Crystal; Symmetry; Theory; Phonon free energy at 50 K [meV per atom]; Phonon free energy at 100 K [meV per atom]; Phonon free energy at 200 K [meV per atom]; Phonon free energy at 298 K [meV per atom]; Phonon free energy at 600 K [meV per atom]; Phonon free energy at 1000 K [meV per atom]
SmO₂H₂Cl; Pnma; r2SCAN; 136; 134; 124; 108; 27; -130
V9S8; P1; r2SCAN; 46; 45; 34; 14; -88; -282
BiYO₃; R-3; r2SCAN; 50; 47; 34; 12; -95; -295
V₂HfBa₃O₉; C2; r2SCAN+U; 57; 56; 45; 26; -70; -253
Sr₂NO₆H₃; P-62m; r2SCAN; 130; 128; 118; 100; 16; -143
PdK₂C₂; P-3m1; r2SCAN; 57; 52; 33; 4; -123; -347
Pd₄Nb₅P₄; I4/m; r2SCAN; 38; 36; 20; -5; -125; -343
HfSc₂MnS₆; R3; r2SCAN; 38; 35; 20; -6; -125; -343